First-principles data

At the r2SCAN+U level, Li3W4O4(PO4)5 (Cc) shows a bulk elastic modulus of 66 GPa.
At the r2SCAN+rVV10 level, SbAsO4 (P21/m) shows a bulk elastic modulus of 38 GPa.
At the r²SCAN level, Ta5Fe (C2/m) shows a bulk elastic modulus of 193 GPa.
According to r²SCAN, BaC2O4 (P-1) has a bulk elastic modulus of 37 GPa.
According to GGA-PBEsol, ordered Rb0.5K0.5LiSe (P4mm) has a bulk elastic modulus of 25 GPa.
According to r²SCAN, Co2Mg3Sc2 (Cmmm) has a bulk elastic modulus of 57 GPa.
At the PET-OMat-S (machine-learned potential) level, MoSbF6 (P-3) (remark: not the ground state) shows a bulk elastic modulus of 13 GPa.
According to r²SCAN, Pt4Pd3Mn2 (C2/m) has a bulk elastic modulus of 197 GPa.
According to r²SCAN, Sc2C3N6 (R-3c) has a bulk elastic modulus of 88 GPa.
At the r²SCAN level, GeTe2F12 (Pnnm) shows a bulk elastic modulus of 21 GPa.
At the r²SCAN level, NbW2 (Fmmm) shows a bulk elastic modulus of 267 GPa.
At the r²SCAN level, ZrScB4 (Immm) shows a bulk elastic modulus of 220 GPa.
According to r²SCAN, Ga2MnSc6 (P-62m) has a bulk elastic modulus of 70 GPa.
According to r2SCAN+rVV10, Ga4SnSb2Se (I-42m) has a bulk elastic modulus of 53 GPa.
At the r²SCAN level, Al2Au5Ag2 (C2/m) shows a bulk elastic modulus of 116 GPa.
At the PET-OMAD-S (machine-learned potential) level, TaV2Mo5 (I4/mmm) shows a bulk elastic modulus of 228 GPa.